Calculated properties

Task: estimate the r²SCAN result for Cu2ZnSiSe4 (space group I-4) (at 600 K).
Answer: cubic force at classical thermal amplitudes (% of harmonic) 29, percentage share of four-phonon interactions in the scattering of heat-conducting phonons 22 and coherences' conductivity κC as a percentage of total lattice thermal conductivity 8